Computed values

crystal; space group; system; method; calculated E_opt (lowest bright exciton, QP gap from G0W0) [eV]
KH2PO4; Fdd2; gap: G0W0; the Bethe-Salpeter equation (on r²SCAN's bands, from G0W0's gap); 8.24